Computed values

With r2SCAN+rVV10 with HSE06 band edges, we obtain for Ge (111) (Fd-3m) with a Hf2N2S (0001) (P-3m1) overlayer a valence band step from Ge to Hf2N2S of -1.47 eV and a conduction band step from Ge to Hf2N2S of -0.39 eV.
Calculations on CdZnTe2 (112) (P-4m2) [zincblende (110)] with an InGaSb2 (112) (P-4m2) [zincblende (110)] overlayer, lattice match 2 with r2SCAN+rVV10 with dielectric-dependent hybrid r2SCAN band edges (remark: not checked against measurements) yield a valence band step from CdZnTe2 to InGaSb2 of 0.93 eV and a conduction band step from CdZnTe2 to InGaSb2 of -0.83 eV.
With r2SCAN+rVV10 with HSE06 band edges, we obtain for NaYS2 (0001) (R-3m) with a ZrO2 (111) (Fm-3m) overlayer a valence band step from NaYS2 to ZrO2 of -3.94 eV and a conduction band step from NaYS2 to ZrO2 of -2.13 eV.
With DFT-HSE06, we obtain for F-43m AlAs(110) on I-42d CdSnP2(110), fit 4 (remark: this method missed its lab check) a valence band step from CdSnP2 to AlAs of -0.27 eV and a conduction band step from CdSnP2 to AlAs of 0.50 eV.